Calculated properties

BEEF-vdW predicts that NiIn (P63/mmc) has a conventional cell volume (4 atoms) of 73.88 Å³.
DFT (PBE) gives VTaSe4 (Cmmm, orthorhombic) a conventional cell volume (Z = 2) of 274.1 Å³.
DFT (r2SCAN) gives Y3Pd2Si3 (Cmcm, orthorhombic) a conventional cell volume (32 atoms) of 628.5 Å³.
hybrid DFT (HSE06) predicts that MgHgSe2 (Pmn21, orthorhombic) has a conventional cell volume of 222.8 Å³ and a number of formula units Z of 2.
hybrid DFT (HSE06) predicts that CeTi2O6 (P-31m, trigonal) has a conventional cell volume of 107.5 Å³ and a number of atoms in the cell of 9.
MACE-MPA-0+D3(BJ) (machine-learned potential) predicts that InGa2AlSe6 (C2/c, monoclinic) has a conventional cell volume of 942.8 Å³, a number of formula units Z of 4 and a volume per atom of 23.57 Å³.
DFT (PBEsol) predicts that CaCu2SiTe4 (I-42m, tetragonal) has a conventional cell volume (Z = 2) of 459.0 Å³.
revPBE gives ZrIrSn (P-62c, hexagonal) a conventional cell volume of 354.8 Å³ and a number of atoms in the cell of 18.
MS1 predicts that KAgO2 (C2/c) has a conventional cell volume of 325.0 Å³ and a number of atoms in the cell of 16.
DFT-LDA predicts that ThCr2Si2-type BaRu2As2 (I4/mmm) has a conventional cell volume (10 atoms) of 202.9 Å³.
DFT (r2SCAN) predicts that MnV3(PO4)4 (Pm, monoclinic) has a conventional cell volume of 276.2 Å³ and a number of formula units Z of 1.
r2SCAN+rVV10 predicts that Hg3AsSe4Br (P63mc) has a conventional cell volume of 493.4 Å³ and a number of formula units Z of 2.
PET-MAD-S 1.6+D3(BJ) (machine-learned potential) gives BiSbTe3 (R3m) a conventional cell volume (hexagonal axes, 15 atoms) of 508.9 Å³.
DFT (r2SCAN) gives PtAu4Ag (Cmc21) a conventional cell volume of 409.4 Å³ and a number of atoms in the cell of 24.
MACE-MPA-0 (machine-learned potential) gives delafossite LaCuO2 (R-3m) a conventional cell volume (hexagonal axes, 12 atoms) of 221.1 Å³.
PET-OMat-S (machine-learned potential) gives MgGeSb2 (Pna21) a conventional cell volume of 521.7 Å³ and a number of formula units Z of 4.